{"compound": "Ir2Si on Si(001)", "method": "r2SCAN with HSE06 band edges", "electron barrier [eV]": 0.742, "hole barrier [eV]": 0.377}
{"compound": "Rb5AtCl4", "space_group": "C2/m, #12", "method": "r2SCAN+rVV10", "formation energy [eV/atom]": -2.10}
{"compound": "Li2MgSiTe4", "space_group": "I-4", "system": "on the lattice of Li2MgGeTe4", "method": "PET-OMat-S (machine-learned potential)", "elastic constant C44 [GPa]": 16.08, "Poisson's ratio (Hill average)": 0.284, "longitudinal speed of sound in a polycrystal [km/s]": 3.200, "transverse speed of sound in a polycrystal [km/s]": 1.757, "elastic Debye temperature [K]": 183.4}
{"compound": "NbVRh4Sn2", "space_group": "Cmmm", "method": "r²SCAN", "remark": "not the ground state", "mean distance from Nb to its 12 nearest neighbours [Å]": 2.816}
{"compound": "Zr4MnCu", "space_group": "I422, #97", "system": "u: 6.1, double counting: fixed, bands: r2scan, kelvin: 600", "method": "r2SCAN+DMFT at 600 K with U = 6.1 eV and a fixed double counting", "magnetic ions' share of the states at the poorer edge of the gap by DMFT, taken as 0 if there is no gap or a wide band sets it [%]": 0.00}
{"compound": "Nb2TaAl", "space_group": "P4/mmm, #123", "method": "HSE06", "computed band gap [eV]": 0.00}
{"compound": "TiIrSi", "space_group": "Pnma, #62", "method": "r²SCAN", "states at Fermi level with spin-orbit coupling [per eV per atom]": 0.75, "cohesive energy with spin-orbit coupling [eV/atom]": 6.29}
{"compound": "Ca3Au5Zn6", "space_group": "Pmmn, #59", "method": "r²SCAN", "nearest neighbours (Au–Zn) [Å]": 2.62, "nearest neighbours (Zn–Zn) [Å]": 2.65, "nearest neighbours (Ca–Au) [Å]": 3.07}
{"compound": "alpha-ThSi2-type lanthanum digermanide", "method": "r²SCAN", "least Grüneisen parameter of a zone-centre line above 50 cm⁻¹": 0.11, "highest zone-centre line's Grüneisen parameter": 1.21, "highest zone-centre line's slope with pressure [cm⁻¹ per GPa]": 3.57, "highest vibration at Γ, without the longitudinal shift [cm⁻¹]": 204, "highest Raman-active line's slope with pressure [cm⁻¹ per GPa]": 3.57, "bulk modulus under hydrostatic pressure [GPa]": 69}
{"compound": "MnVSb2O8", "space_group": "Cmmm, #65", "method": "r2SCAN+U and HSE06", "static dielectric constant": 11.7}
{"compound": "Ca2Co3Zn", "space_group": "R-3m", "method": "PBEsol", "density of states within about 0.2 eV of the Fermi level [states/eV per atom]": 0.757, "spin polarisation near the Fermi level [%]": -48.54, "largest spin moment on one atom [μB]": 1.221}
{"compound": "HgTe (mercuric telluride)", "space_group": "P3221, #154", "system": "lithium dopant on a mercury site (Li_Hg)", "method": "HSE06", "transition level above valence band (+1/-1) [eV]": 0.15, "transition level below conduction band (+1/-1) [eV]": 0.80}
{"compound": "RaRu2O6", "space_group": "P-31m, #162", "method": "r²SCAN", "nearest neighbours (Ru–O) [Å]": 1.94, "nearest neighbours (Ra–O) [Å]": 2.75}
{"compound": "melt-quenched amorphous lanthanum-aluminum-oxygen (20 at.% La, 20 at.% Al and 60 at.% O)", "system": "antimony dopant on an aluminum site (Sb_Al), average over sites", "method": "HSE06", "remark": "this method missed its lab check; a learned potential made the glass", "vertical level above valence band (charge +2 to +1) [eV]": 4.63, "vertical level below conduction band (charge +2 to +1) [eV]": 0.62, "vertical level above valence band (charge +1 to +2) [eV]": 0.81, "vertical level below conduction band (charge +1 to +2) [eV]": 4.46, "vertical level above valence band (charge +1 to 0) [eV]": 3.73, "vertical level below conduction band (charge +1 to 0) [eV]": 1.53}
{"compound": "HgAlInSe2Te2", "space_group": "C2, #5", "method": "MACE-MPA-0+D3(BJ) (machine-learned potential)", "remark": "without LO-TO splitting", "highest zone-center phonon frequency [cm-1]": 322}
{"compound": "Ba3Sr4Sn4", "space_group": "Immm", "method": "r²SCAN", "nearest neighbours (Sn–Sn) [Å]": 3.05, "nearest neighbours (Sr–Sn) [Å]": 3.35, "nearest neighbours (Ba–Sn) [Å]": 3.70}
{"compound": "Ga3BNAs3", "space_group": "Pmm2, #25", "method": "HSE06", "computed band gap [eV]": 0.16}
{"compound": "Li3BiO3", "space_group": "P-1, #2", "method": "r²SCAN", "formation energy [eV/atom]": -1.79}
{"compound": "BaSrS2", "space_group": "P4/mmm, #123", "method": "r2SCAN+rVV10", "electron mass (in the ab plane) [m_e]": 0.40, "electron mass (along c) [m_e]": 0.52}
{"compound": "CaPdSn2", "space_group": "Cmcm, #63", "method": "r²SCAN", "states at the Fermi level per eV per atom of its element (Ca 3d)": 0.27, "states at the Fermi level per eV per atom of its element (Pd 4d)": 0.15, "states at the Fermi level per eV per atom of its element (Sn 5s)": 0.067, "states at the Fermi level per eV per atom of its element (Sn 5p)": 0.29}
{"compound": "SrAl2O4", "space_group": "P21", "method": "r2SCAN with HSE06 band edges", "remark": "only lower bounds", "n type limit below conduction band [eV]": -0.39}
{"compound": "Ti5Al2C3 MAX phase", "system": "titanium 2p core state, reference: titanium, in space group 194", "method": "r²SCAN", "binding energy from the Fermi level [eV]": 453.89, "binding energy shift [eV]": 0.09, "initial state part of the shift [eV]": -0.23, "screening part of the shift [eV]": 0.32}
{"compound": "InGaTe3", "space_group": "Cmc21, #36", "method": "PET-MAD-S 1.6+D3(BJ) (machine-learned potential)", "lowest optical phonon at the zone centre (negative if imaginary) [cm⁻¹]": 26.81}
{"compound": "PtSe2 (platinum(IV) selenide)", "space_group": "R-3m, #166", "system": "freestanding sheet, 2 monolayers", "method": "MS-PBEl", "surface electron affinity [eV]": 4.24}
{"compound": "chalcopyrite magnesium germanium diphosphide", "system": "p-type transport", "method": "PBEsol on HSE06 bands + spin-orbit coupling", "conductivity mass at 300 K (a) [m_e]": 0.60, "conductivity mass at 300 K (c) [m_e]": 0.33}
{"compound": "Al7TiV7BO28", "space_group": "P1, #1", "method": "HSE06", "volume [Å³/atom]": 11.2}
{"compound": "CoNiSn", "space_group": "Cmcm, #63", "method": "PBEsol+DMFT", "largest lasting moment of a d shell in the paramagnet [μB]": 0.613, "largest instantaneous moment of a d shell [μB]": 1.502, "mass enhancement of the quasiparticles": 2.058}
{"compound": "BaTe3", "space_group": "P-421m", "system": "Sb on Te's site, site 2c at 0 0.5 0.12, in the growth that favours it most", "method": "r2SCAN+rVV10 with HSE06 band edges", "remark": "further charges may be stable", "formation energy with Fermi level at valence band top (charge +1) [eV]": 0.43, "formation energy with Fermi level at valence band top (charge -1) [eV]": 1.52}
{"compound": "NaAgIrF6", "space_group": "P-31c, #163", "method": "r²SCAN", "field gradient Vzz (Na) [×10²¹ V/m²]": 0.70, "field gradient's asymmetry (Na)": 0.00, "quadrupole coupling size (Na) [MHz]": 1.76, "highest NQR line (Na) [MHz]": 0.879, "field gradient Vzz (Ag) [×10²¹ V/m²]": -4.69, "field gradient's asymmetry (Ag)": 0.15}
{"compound": "HgGaAlSiAs4", "space_group": "I-4, #82", "method": "r²SCAN", "energy above competing phases [meV/atom]": 56}
{"compound": "BiTa7O19", "space_group": "P-6c2, #188", "method": "r²SCAN", "elastic constant (C11) [GPa]": 256, "elastic constant (C12) [GPa]": 248, "elastic constant (C13) [GPa]": 100, "elastic constant (C33) [GPa]": 392, "elastic constant (C44) [GPa]": 76.4}
{"compound": "Sr3Pt2Sn4", "space_group": "C2/m, #12", "method": "r²SCAN", "unscreened plasma energy of free electrons [eV]": 2.77, "least unscreened plasma energy over polarisations [eV]": 2.28, "lowest plasmon [eV]": 11.51, "sunlight absorbed by an opaque piece [%]": 49, "daylight through a 10 nm film [%]": 32, "width of hyperbolic range [eV]": 0.00}